First-principles data

Q: What does r²SCAN give for BaPdAlSi2 (I4mm)?
A: The cell volume is 208.2 Å³ and the number of atoms in the cell is 10.

Q: What does r2SCAN+rVV10 give for Ba3ZnTa2O9 (P-3m1)?
A: The cell volume V (Z = 1) is 204.0 Å³.

Q: What does r²SCAN give for CsNi2B2 (C2/m)?
A: The volume of the unit cell is 183.9 Å³ and the number of atoms in the cell is 10.

Task: estimate the r²SCAN result for Yb2AsS (R-3m).
Answer: cell volume (hexagonal axes) 278.6 Å³ and number of atoms in the cell 12

Q: What does GGA-PBEsol give for SrAg2GeS4 (I222)?
A: The volume of the unit cell (Z = 2) is 347.8 Å³.

Q: What does SevenNet-0 (machine-learned potential) give for PdAuSn6 (R-3)?
A: The cell volume (hexagonal axes, 24 atoms) is 615.4 Å³ and the volume per atom is 25.64 Å³.

Task: estimate the SevenNet-l3i5 (machine-learned potential) result for zinc orthosilicate phase II.
Answer: volume of the conventional unit cell 330.7 Å³ and number of formula units Z 4

Task: estimate the r²SCAN result for TmCuSi (P63/mmc).
Answer: unit cell volume 106.4 Å³, number of atoms in the cell 6 and volume per atom 17.73 Å³

Q: What does rev-vdW-DF2 give for Ni6SnAs (P4/mmm)?
A: The conventional cell volume is 96.63 Å³ and the number of atoms in the cell is 8.

Task: estimate the r²SCAN result for SnGe5SSe5 (Pm).
Answer: unit cell volume 288.5 Å³ and number of formula units Z 1

Task: estimate the PET-OMAD-S (machine-learned potential) result for L12 Ag3In.
Answer: volume of the unit cell (Z = 1) 71.02 Å³ and volume per atom 17.76 Å³

Q: What does r2SCAN+rVV10 give for Al9Sb7Te3 (Cm)?
A: The unit cell volume is 2377 Å³, the number of atoms in the cell is 76 and the volume per atom is 31.28 Å³.

Q: What does r²SCAN give for Ba2Cd2P (R-3m)?
A: The unit cell volume (hexagonal axes, Z = 3) is 502.5 Å³.

Q: What does r2SCAN+SOC give for HgIn2PbBr4 (C2/m)?
A: The unit cell volume is 530.0 Å³, the number of atoms in the cell is 16 and the volume per atom is 33.13 Å³.

Task: estimate the GGA-PBE result for CdZnSe2 (P-4m2).
Answer: cell volume V 107.1 Å³ and number of formula units Z 1

Q: What does r²SCAN give for TaNb8 (I4/mmm)?
A: The unit cell volume is 324.7 Å³ and the number of atoms in the cell is 18.